Calculated properties

Within a calculation of effective masses (r2SCAN on HSE06's structure, without spin-orbit coupling), InAlP2 (space group P-4m2) is found to have an energy separation between the CBM and the opposite-spin conduction band edge of 0.00 eV, an interband spacing to the next-higher band at the electron band edge of 0.00 eV, a smallest separation ΔE_min to the next band for near-edge hole states of 0.00 eV, a smallest principal effective mass of holes of 0.44 m_0, an effective hole mass mh* along the direction of largest mass of 0.56 m_0 and an energy separation between the VBM and the opposite-spin valence band edge of 0.00 eV.

tetragonal ordered MgSn0.5Ge0.5P2 (space group I-4) was studied in a calculation of effective masses (r2SCAN on HSE06's structure, without spin-orbit coupling), where its energy separation between the CBM and the opposite-spin conduction band edge equals 0.00 eV, its interband spacing to the next-higher band at the electron band edge equals 0.32 eV, its smallest separation ΔE_min to the next band for near-edge hole states equals 0.05 eV, its smallest principal effective mass of holes equals 0.52 m_0, its effective hole mass mh* along the direction of largest mass equals 0.68 m_0 and its energy separation between the VBM and the opposite-spin valence band edge equals 0.00 eV.